At the PBEsol+DMFT at 600 K, paramagnetic level, spinel ZnFe2O4 [Fd-3m] (double counting: following, kelvin: 600) shows a gap of the paramagnet by DMFT of 4.2 eV, a paramagnet's largest lasting local moment along one axis by DMFT of 4.7 μB and a largest instantaneous local moment along one axis by DMFT of 4.75 μB. Experimentally, ZnFe2O4 (Fd-3m) has a band gap of 1.88 eV.

According to PBEsol+DMFT at 600 K, paramagnetic, magnesiocoulsonite (MgV2O4) (double counting: following, kelvin: 600) has a gap of the paramagnet by DMFT of 0.5 eV, a paramagnet's largest lasting local moment along one axis by DMFT of 1.9 μB and a largest instantaneous local moment along one axis by DMFT of 2.14 μB.

According to PBEsol+DMFT at 600 K, paramagnetic, Cl3 Cs2 I2 V1 [Cmmm, no. 65] (double counting: following, kelvin: 600) has a gap of the paramagnet by DMFT of 0.6 eV, a paramagnet's largest lasting local moment along one axis by DMFT of 2.1 μB and a largest instantaneous local moment along one axis by DMFT of 2.33 μB.

At the PBEsol+DMFT at 600 K, paramagnetic level, Na1 Ni1 O2 [P21/c, no. 14] (double counting: following, kelvin: 600) shows a gap of the paramagnet by DMFT of 0.0 eV, a paramagnet's largest lasting local moment along one axis by DMFT of 1.0 μB and a largest instantaneous local moment along one axis by DMFT of 1.38 μB.

At the PBEsol+DMFT at 600 K, paramagnetic level, MnTiBr4 [P-3m1] (double counting: following, kelvin: 600) shows a gap of the paramagnet by DMFT of 1.2 eV, a paramagnet's largest lasting local moment along one axis by DMFT of 4.9 μB and a largest instantaneous local moment along one axis by DMFT of 4.88 μB.

According to PBEsol+DMFT at 600 K, paramagnetic, Br7 Mn2 Ru1 [C2/m, no. 12] (double counting: following, kelvin: 600) has a gap of the paramagnet by DMFT of 0.7 eV, a paramagnet's largest lasting local moment along one axis by DMFT of 4.9 μB and a largest instantaneous local moment along one axis by DMFT of 4.86 μB.

According to PBEsol+DMFT at 600 K, paramagnetic, tetragonal spinel MnV2O4 [I41/a, no. 88] (double counting: following, kelvin: 600) has a gap of the paramagnet by DMFT of 0.8 eV, a paramagnet's largest lasting local moment along one axis by DMFT of 4.8 μB and a largest instantaneous local moment along one axis by DMFT of 4.84 μB.

According to PBEsol+DMFT at 600 K, paramagnetic, K1 La1 O4 Tc1 [P4/nmm, no. 129] (double counting: following, kelvin: 600) has a gap of the paramagnet by DMFT of 0.8 eV, a paramagnet's largest lasting local moment along one axis by DMFT of 2.5 μB and a largest instantaneous local moment along one axis by DMFT of 2.78 μB.

At the PBEsol+DMFT at 600 K, paramagnetic level, Mg1 Mn1 O2 [P4/mmm, no. 123] (double counting: following, kelvin: 600) shows a gap of the paramagnet by DMFT of 3.0 eV, a paramagnet's largest lasting local moment along one axis by DMFT of 4.8 μB and a largest instantaneous local moment along one axis by DMFT of 4.84 μB.

According to PBEsol+DMFT at 600 K, paramagnetic, AgMnTiI6 [P312] (double counting: following, kelvin: 600) has a gap of the paramagnet by DMFT of 0.5 eV, a paramagnet's largest lasting local moment along one axis by DMFT of 4.8 μB and a largest instantaneous local moment along one axis by DMFT of 4.86 μB.

At the PBEsol+DMFT at 600 K, paramagnetic level, Cl1 O3 Sr2 V1 [P4/nmm, no. 129] (double counting: following, kelvin: 600) shows a gap of the paramagnet by DMFT of 0.8 eV, a paramagnet's largest lasting local moment along one axis by DMFT of 1.9 μB and a largest instantaneous local moment along one axis by DMFT of 2.14 μB.

At the PBEsol+DMFT at 600 K, paramagnetic level, Mn1 O3 V1 [P-1, no. 2] (double counting: following, kelvin: 600) shows a gap of the paramagnet by DMFT of 0.6 eV, a paramagnet's largest lasting local moment along one axis by DMFT of 4.8 μB and a largest instantaneous local moment along one axis by DMFT of 4.78 μB.